DFT results

Calculations on M'-type lutetium tantalate with r2SCAN yield an energy of formation of -3.52 eV per atom.
Calculations on FFrO2Se (P21/m) with r²SCAN+D3(BJ)-ATM yield an energy of formation of -1.65 eV per atom.
Calculations on F2HgInTl (P21/m) with r²SCAN+rVV10 yield an energy of formation of -1.47 eV per atom.
Calculations on PdScTi (P-62m) with r2SCAN yield an energy of formation of -0.52 eV per atom.
With PBEsol, we obtain for AgGa2NaSe4 (I-42m) an energy of formation of -0.57 eV per atom.
With r2SCAN, we obtain for SrCo2GaN (Cmcm) an energy of formation of -0.34 eV per atom.
Calculations on AgCuF6S (P1) with r²SCAN+rVV10 yield an energy of formation of -1.56 eV per atom.
With r2SCAN, we obtain for BaBiHMg (P4/nmm) an energy of formation of -0.79 eV per atom.
With r2SCAN, we obtain for MoO4Sc (P-1) an energy of formation of -2.82 eV per atom.
With r²SCAN+D3, we obtain for CuLa3O2S3 (Pnma) an energy of formation of -2.72 eV per atom.
Calculations on YNi4Zn (P-6m2) with r2SCAN yield an energy of formation of -0.33 eV per atom.
With PBEsol, we obtain for MnPbY (P63/mmc) an energy of formation of -0.10 eV per atom.
Calculations on K3Pu2Te6Y (C2/m) with r²SCAN+rVV10 yield an energy of formation of -1.53 eV per atom.
With r2SCAN, we obtain for Fe3NiPd2Pt2 (I4mm) (m/n superlattice, m = 1, n = 1) an energy of formation of -0.22 eV per atom.
With r2SCAN, we obtain for Ru7Sb6Ti4 (Im-3m) an energy of formation of -0.29 eV per atom.
With PBEsol, we obtain for Sc4ZnCd3Sn4 (Imm2) an energy of formation of -0.41 eV per atom.
With OFR2, we obtain for RhRuTi4 (P4/mmm) an energy of formation of -0.58 eV per atom.
With r2SCAN, we obtain for N5Zr4 (I4/m) an energy of formation of -1.79 eV per atom.
Calculations on Mn2NiSi (I-4m2) with r2SCAN yield an energy of formation of -0.31 eV per atom.
With r2SCAN, we obtain for Ga16Ir7Ti6 (Fm-3m) an energy of formation of -0.55 eV per atom.
With r2SCAN, we obtain for RuSrZn3 (Pm-3m) an energy of formation of -0.13 eV per atom.
With r²SCAN+D3(BJ), we obtain for Zn3InGaO6 (R3m) an energy of formation of -1.81 eV per atom.
Calculations on CrTi5 (P-1) with SevenNet-l3i5 (machine-learned potential) yield an energy of formation of 0.01 eV per atom.
Calculations on Cl5HgLiTl2 (Cmc21) with r²SCAN+rVV10 yield an energy of formation of -1.29 eV per atom.